DFT results

tetragonal Ca<sub>2</sub>InO<sub>3</sub>Cl [P4/nmm, #129] | vdW-DF-C09 | unit cell volume (Z = 2): 224.6 Å³
cubic W<sub>3</sub>Nb [Pm-3m, #221] | DFT-LDA | unit cell volume: 64.70 Å³ | number of formula units Z: 1